Computed values

## 6H-Ba3GdRu2O9
r²SCAN results
unit cell volume (Z = 2): 444.9 Å³
volume per atom: 14.83 Å³

## In2SnTe (I-42d)
r²SCAN results
volume of the conventional unit cell (16 atoms): 585.3 Å³

## LiAlTiO4 (P4_322)
r²SCAN results
volume of the conventional unit cell (Z = 4): 272.7 Å³
volume per atom: 9.740 Å³

## C14H17NO2S3 (P-1)
r2SCAN+rVV10 results
cell volume V: 714.8 Å³
number of atoms in the cell: 74
volume per atom: 9.660 Å³

## MgSiN2 (P3m1)
PBEsol results
conventional cell volume: 43.47 Å³
number of atoms in the cell: 4

## MgRu2Al3 (P4/mmm)
r²SCAN results
unit cell volume (6 atoms): 88.26 Å³
volume per atom: 14.71 Å³

## Ti4GeSi7 (C2)
PET-OMat-S (machine-learned potential) results
cell volume V: 345.6 Å³
number of formula units Z: 2

## Mo6SnS8 (R-3)
PET-MAD-S 1.6 (machine-learned potential) results
unit-cell volume (hexagonal axes, Z = 3): 851.9 Å³

## HoAgF4 (I41/amd)
r²SCAN results
volume of the unit cell: 334.3 Å³
number of formula units Z: 4

## Sc3Co2Zn (P4/mmm)
PBEsol results
remark: not the ground state; doubtful
conventional cell volume (Z = 1): 94.05 Å³

## KNaInHg (P4/nmm)
PET-OMat-S (machine-learned potential) results
unit-cell volume: 262.8 Å³
number of formula units Z: 2
volume per atom: 32.85 Å³

## PbGeP2 (I-42d)
r²SCAN results
unit cell volume: 382.6 Å³
number of formula units Z: 4